First-principles data

[DFT-PBE] Co2V2LuB (Cmm2): unit cell volume (Z = 4) = 315.8 Å³
[MACE-MPA-0 (machine-learned potential)] Ru2RhNi (P3m1): cell volume = 53.24 Å³, number of atoms in the cell = 4, volume per atom = 13.31 Å³